Calculated properties

At the r2SCAN+U level, triclinic Mn2Si4O11 in P-1 shows a 11 component of the elastic stiffness tensor in Voigt notation of 208 GPa, a 12 component of the elastic stiffness tensor in Voigt notation of 56.1 GPa, a 13 component of the elastic stiffness tensor in Voigt notation of 44.4 GPa, a 22 component of the elastic stiffness tensor in Voigt notation of 138 GPa, a 23 component of the elastic stiffness tensor in Voigt notation of 37.7 GPa and a 33 component of the elastic stiffness tensor in Voigt notation of 214 GPa. According to r2SCAN+rVV10, a Cu (100) (Fm-3m)/Hf3Te2 (001) (I4/mmm) stack has a W_sep of 1.08 J/m^2, a smallest cross-interface atomic separation of 2.72 Å and a contact potential across the interface of 0.476 eV. At the r2SCAN meta-GGA level, monoclinic ZnCdHg3S2Te3 in Pm (-1% isotropic strain within the (001) plane) shows a computed band gap of 0.00 eV. At the r2SCAN meta-GGA level, trigonal Ti3AuCN in P-3m1 shows a (ρλ)_max (worst transport axis) of 48.3 ×10⁻¹⁶ Ω m².